Simulation summary

When Sr₃Mg₇Pt₄ (space group C2/m) is calculated with r2SCAN, the states at the Fermi level is 0.43 per eV per atom.
We ran M06-SX on Se₂S (space group C2) and found that its computed smallest direct gap is 2.699 eV and its hole mass (harmonic mean over directions) is 0.498 m_e.
When a Ba vacancy defect (v(Ba)) in BaSr₂F₆ (space group I4/mmm) is calculated with r²SCAN with HSE06 band edges (remark: further charges may be stable), the transition level above valence band (-1/-2) is 3.19 eV and the transition level below conduction band (-1/-2) is 5.47 eV.
When Fe₂CoGa (space group F-43m) is calculated with r2SCAN, the lowest optical phonon at the zone centre (negative if imaginary) is 209.4 cm⁻¹.
We ran r2SCAN on a neutral Ti vacancy defect (v(Ti)) in Ti₂InC (space group P6₃/mmc) (Ti-rich) and found that its unrelaxed formation energy is 5.42 eV and its change of net moment is 0.0 μB.
When Ta₄Ge₂C (space group Pbam) is calculated with r2SCAN, the nearest neighbours (Ta–C) is 2.17 Å and the nearest neighbours (Ta–Ge) is 2.65 Å.
When wurtzite indium(III) arsenide (space group P6₃mc) (+1.6% biaxial strain in the (10-10) plane) is calculated with MACE-MPA-0 (machine-learned potential), the energy relative to the unstrained cell is 4.247 meV/atom and the mean in-plane stress, positive in tension is 1.417 GPa.
When Cs₂AuH₅ (space group I4mm) is calculated with HSEsol, the computed smallest direct gap is 2.261 eV and the hole mass (harmonic mean over directions) is 1.385 m_e.